Compound, Space group, Functional, Frequency of the highest phonon mode [cm⁻¹], Highest LO phonon frequency at Γ [cm⁻¹], Average phonon frequency [cm⁻¹], Equivalent Debye temperature for the first phonon frequency moment [K], Largest gap in the phonon spectrum [cm⁻¹], Vibrational zero-point energy [meV/atom]
tetragonal BaLa2Cr2O7, I4/mmm, r2SCAN+U, 733, 666, 312, 599, 0, 58.1
rhombohedral Sc2S3, R-3, r²SCAN, 407, 407, 226, 434, 0, 42.1